DFT results

Ga2 S1 Si1 (I-42d), Gd-on-Ga substitution (Gd_Ga) by hybrid DFT (HSE06) (remark: 4f levels left out) → transition level above valence band (+2/0) 0.55 eV, transition level below conduction band (+2/0) 1.57 eV, transition level above valence band (0/-1) 2.06 eV, transition level below conduction band (0/-1) 0.06 eV
Ge2 Ni1 Zr6 (P-62m) by DFT (r2SCAN) (remark: metallic, and in good metals electrons carry most of the heat) → bulk over shear modulus 1.97, longitudinal sound speed 5.44 km/s, transverse sound speed 2.99 km/s, mean sound speed 3.33 km/s, Debye temperature 367 K, minimum lattice thermal conductivity 0.87 W/(m K)